Simulation summary

| Formula | Space group | Method | Remark | Magnetic moment per formula unit [μB] |
|---|---|---|---|---|
| Ba$_{3}$Sr$_{15}$Ni$_{2}$ | R3m | r²SCAN | - | 0.58 |
| CaPb$_{5}$Sn$_{2}$ | I4/mmm | GGA-PBE | - | 0.00 |
| CoSnF$_{6}$ | R$\bar{3}$ | LDA+U | other calculations of this phase find no net moment | 3.00 |
| PrAgPb | P6$_{3}$mc | MS1 | not the ground state | 2.32 |
| chalcopyrite InAlAs$_{2}$ | I$\bar{4}$2d | r²SCAN | - | 0.00 |
| angelellite (Fe$_{4}$As$_{2}$O$_{11}$) | P$\bar{1}$ | HSE | not the ground state | 20.00 |
| Y3Ni6In2 | Im-3m | r²SCAN | - | 0.00 |
| Sc$_{3}$PS$_{2}$ | Immm | r²SCAN | - | 0.00 |
| Ag$_{3}$VF$_{6}$ | C2/m | r²SCAN+U | the magnetic order is undecided | 2.0 |
| B20 MnSi | - | EV93 | - | 1.00 |
| SrCo$_{3}$Al$_{2}$ | P6/mmm | GGA-PBEsol | another spin order may be lower | 2.06 |
| ZrTiSb | Pnma | r²SCAN | - | 0.00 |
| Sr3CuFe2O6 | P4/mmm | DFT-LDA | another spin order may be lower | 5.24 |
| Fe$_{2}$Ga$_{2}$O$_{5}$ | P$\bar{3}$m1 | PBEsol+SOC | another spin order may be lower | 8.21 |
| BaCuP | P63/mmc | r²SCAN+rVV10 | - | 0.00 |
| Mg$_{2}$ZnAs$_{2}$ | P3m1 | HSE | - | 0.00 |
| Mn$_{2}$Rh$_{2}$SbBi$_{3}$ | Pm | vdW-DF2 | - | 0.00 |
| Sn$_{4}$GeTe$_{4}$Se | R3m | HSE06+D3 | - | 0.00 |
| PtPd2Ni6 | C2/m | WC | another spin order may be lower | 5.22 |
| SrCuGe | P6$_{3}$/mmc | r²SCAN+rVV10 | - | 0.00 |
| Yb$_{4}$Ir$_{7}$Sb$_{6}$ | Im$\bar{3}$m | GGA-PBE | - | 0.72 |
| LiAlS$_{2}$ | P4$_{1}$2$_{1}$2 | r²SCAN | - | 0.00 |
| La$_{16}$GeSi$_{23}$O$_{72}$ | Cm | r²SCAN | - | 0.00 |
| Ca7YCu6O12Cl4 | Amm2 | r²SCAN+rVV10 | - | 0.00 |
| Rb2PdBi2 | Cmcm | r²SCAN+rVV10 | - | 0.00 |
| InNiO3 | R3c | HSE | - | 1.0 |
| CoPt2Ni | P-1 | r²SCAN | another spin order may be lower | 3.40 |
| I-Cu$_{2}$WS$_{4}$ | - | r²SCAN | - | 0.00 |
| BaPb$_{3}$ | Pm$\bar{3}$m | r²SCAN+rVV10 | - | 0.00 |
| Li$_{5}$CuAl$_{2}$ | R$\bar{3}$m | r²SCAN | - | 0.00 |
| FrYMnTe3 | Cmcm | r²SCAN+rVV10 | - | 0.00 |
| RaV$_{2}$(P$_{2}$O$_{7}$)$_{2}$ | P$\bar{1}$ | r²SCAN+U | - | 4.00 |